DFT (r2SCAN) gives CuBSeS (Cc) a hole effective mass at 6° from the a* axis of 0.23 m_0, an effective hole mass parallel to b of 0.83 m_0 and a mh* (6° from c) of 2.0 m_0. DFT (r2SCAN) gives the 193Ir Mössbauer spectrum of Ca2PaIr2 (C2/c) an Ir Mössbauer isomer shift with respect to iridium metal of 2.68 mm/s. HISS gives NiPdBa2Sb2 (P-6m2) (remark: doubtful: the run may have ended in a false, metastable or unconverged electronic or spin state) a magnetization M of 0.06 Bohr magnetons per atom. hybrid DFT (HSE06) predicts that NiNa2C6 (P4/mmm) has an ε(0) of 7.7. DFT (r2SCAN) gives HgBa2O3 (C2/c) a mean atomic volume of 19.5 Å³/atom. DFT (r2SCAN) predicts that PtSrTeO6 (P312) (remark: signs depend on the cell's orientation) has a piezoelectric constant e14 of -0.06 C/m² and a piezoelectric constant e22 of -0.24 C/m². r²SCAN+rVV10 predicts that FrK2TaTe4 (I-42m) has a formation energy per atom of -0.92 eV atom⁻¹. DFT (r2SCAN) gives PtTi15O32 (C2) a density ρ of 4.80 g/cm³, an energy above the convex hull of competing phases of 13 meV/atom and a cohesive energy of 6.62 eV atom⁻¹. r²SCAN+SOC gives C18H48GeSi3Sn (R3) a r2SCAN+SOC band gap of 4.75 eV. r²SCAN+rVV10 predicts that Sr3Th2PuAs6 (C2/m) has an electron m* (∥ b) of 6.5 m_0, a conduction-band effective mass at 3° from [101] of 8.9 m_0 and a conduction-band effective mass at 3° from [10−1] of 14 m_0. PBEsol+DMFT gives a substitutional bismuth impurity at the silicon site in Heusler-type Mn3Si (Bi doping level: 12.5%) (remark: doubtful: the result may owe much to the strain of another method's geometry) a max. long-lived d moment (PM state) of 2.532 Bohr magnetons and a largest instantaneous d-shell moment m_inst of 2.920 Bohr magnetons. r²SCAN+rVV10 predicts that Mg2SiO4(010) with a SiO2(001) (P4_12_12) overlayer has a work of interfacial separation of 2.59 J/m², a smallest cross-interface atomic separation of 1.62 Å and a dipole-induced potential shift at the interface of 3.29 eV. r²SCAN+rVV10 predicts that ordered Cs0.5Na0.5HgBr3 (R-3) has an average QTAIM charge of Cs of 0.88 e, an average QTAIM charge of Na of 0.87 e, an average QTAIM charge of Hg of 0.78 e and an average QTAIM charge of Br of -0.55 e. TASK gives Al4ZnAs4S (R3m) an electron effective mass of 0.34 m_0. HSE06+SOC gives conduction-band electrons in SnCdCu2Te2S2 (Fmm2) a 600 K Seebeck coefficient when doped to 1e+18 carriers per cubic centimeter of -396 μV K⁻¹, a 600 K Seebeck coefficient when doped to 1e+19 carriers per cubic centimeter of -223 μV K⁻¹ and a 600 K Seebeck coefficient when doped to 1e+20 carriers per cubic centimeter of -93 μV K⁻¹. r²SCAN+rVV10 gives MoRe2Se4Te2 (P3m1) a mean atomic volume of 23.3 Å³/atom. DFT (r2SCAN) gives CoV (Pm-3m) (under uniaxial strain of +1.5% in the [111] direction) a magnetization M of 0.98 Bohr magnetons per atom. r²SCAN+rVV10 predicts that Mn3AsPo2 (I4/mmm) has a formation energy per atom of -0.31 eV atom⁻¹. PBEsol+DMFT at 600 K with no U on the anions, paramagnetic, at long wavelengths predicts that PtMn2O6 (Pnnm) has a DMFT refractive index n in the long-wavelength limit of 3.24. hybrid DFT (HSE06) gives the (001) surface of stannite Cu2ZnSiTe4 (I-42m) (ending in half a plane of Cu over 2 Te, from the bulk band edges) a CBM depth below vacuum of 3.74 eV. DFT (r2SCAN) predicts that Sc5Nb2O12 (C2/m) (on the lattice of La5Nb2O12) (remark: doubtful: a missing or small moment may come from starting with too little spin, or none) has a theoretical band gap of 0.00 eV. r²SCAN shifted to the HSE06 gap predicts that PdCa5O6 (C2/m) has a real part of the refractive index for E ∥ b at 589 nm of 2.06, a refractive index at 589 nm for light polarized at 46° to a of 2.07 and a RI at 589 nm (27° from the c axis) of 2.09. hybrid DFT (HSE06) predicts that W2AlMnO8 (P-1) has a theoretical band gap of 1.02 eV. r²SCAN+rVV10 gives RuHF6 (P-1) an energy above the ground-state hull of 24 meV/atom, a cohesive energy of 3.64 eV atom⁻¹ and a density ρ of 3.86 g/cm³. DFT (r2SCAN) gives In5Cu2 (C2/m) a mean density of states in a window of roughly ±0.2 eV centred on EF of 0.381 states/eV per atom. r²SCAN+rVV10 predicts that K3IBr6 (P21/c) has an energy above the ground-state hull of 48 meV/atom, a cohesive energy of 2.49 eV atom⁻¹, a density ρ of 3.32 g/cm³ and a SOC-corrected formation energy of -1.182 eV atom⁻¹. DFT (r2SCAN) predicts that Ga2MnBa4S6F4 (Cmce) has an average QTAIM charge of Ba of 1.63 e, an average QTAIM charge of Mn of 1.28 e, an average QTAIM charge of Ga of 1.31 e, an average QTAIM charge of S of -1.16 e and an average QTAIM charge of F of -0.86 e. r²SCAN+rVV10 gives ordered Hg0.5Cd0.5ReO4 (C2/m) an electron effective mass m* (in-plane) of 3.5 m_0, an electron DOS mass mde of 3.2 m_0, a Nc at 300 K of 1.4e+20 per cm³, an energy difference between the first and second conduction bands of 0.00 eV, a valence-band hole effective mass of 3.7 m_0 and a mh* (∥ layers) of 2.5 m_0. r²SCAN+rVV10 predicts that CoLa3Sb (Pm-3m) has an imaginary dielectric function ε2 (interband only) at 0.5 eV of 69, an imaginary dielectric function ε2 (interband only) at 0.75 eV of 39, an imaginary dielectric function ε2 (interband only) at 1 eV of 30, an imaginary dielectric function ε2 (interband only) at 1.25 eV of 20, an imaginary dielectric function ε2 (interband only) at 1.5 eV of 16 and an imaginary dielectric function ε2 (interband only) at 2 eV of 11. DFT (r2SCAN) gives amorphous cobalt-boron alloy (81 at.% Co and 19 at.% B) (remark: a learned potential made the glass) a harmonic specific heat at 100 K of 0.224 kJ/(kg K), a harmonic specific heat at 150 K of 0.319 kJ/(kg K), a harmonic specific heat at 200 K of 0.375 kJ/(kg K), a harmonic specific heat at 250 K of 0.410 kJ/(kg K), a harmonic specific heat at 300 K of 0.433 kJ/(kg K) and a harmonic specific heat at 400 K of 0.460 kJ/(kg K). r²SCAN+SOC gives Al2GeTe4 (I-4) (remark: The undoped crystal's own electrons and holes change the coefficient by 10 μV/K or more up to 10¹⁸ per cm³ at 600 K and up to 10¹⁹ at 900 K, and the second set's often at heavier doping and lower temperature too. Those values hang on the gap, and on giving electrons and holes the same relaxation time. r2SCAN usually makes a gap too narrow. HSE06 gives these bands a gap of 0.88 eV) an undoped Seebeck coefficient at 300 K in the density-of-states scattering model of -495 μV K⁻¹, an undoped Seebeck coefficient at 600 K in the density-of-states scattering model of -218 μV K⁻¹ and an undoped Seebeck coefficient at 900 K in the density-of-states scattering model of -121 μV K⁻¹. DFT (r2SCAN) predicts that Ti8AgZn3 (P4/mmm) has a formation energy per atom of -0.15 eV atom⁻¹.